Simulation summary

When Pt5Zn intermetallic [Cmmm] is calculated with r²SCAN, the B0 is 248 GPa.

When ScTiRu intermetallic [Pmmm] is calculated with PET-OMat-S (machine-learned potential), the V/N is 17.3 Å³/atom.

When TeSe5 [C2] is calculated with r²SCAN, the V/N is 30.2 Å³/atom.

We ran r2SCAN+rVV10 on C4H32N2O20P4Zn [P-1] and found that its effective hole mass along a direction 5 degrees from the crystallographic b axis is 11 m_e and its hole mass 8° off the bc-plane normal is 29 m_e.

We ran HSE06 on PuHfF7 (plutonium hafnium fluoride) [P21] and found that its calculated bandgap is 3.68 eV.

When K2Bi2Al2O7 [P-3m1] is calculated with r²SCAN, the energy above the convex hull is 11 meV/atom, the cohesive energy is 4.78 eV atom⁻¹, the density ρ is 4.77 g/cm³ and the SOC-corrected formation energy is -2.158 eV atom⁻¹.

When IrTaO4 (iridium tantalum oxide) [I41md] is calculated with r2SCANh (remark: without LO-TO splitting), the top zone-centre optical mode is 860 1/cm.

We ran HSE06 on Fe5Co2Ni5 intermetallic [C2/m] (strained +3.38% in shear between [010] and [001]) and found that its calculated bandgap is 0.00 eV.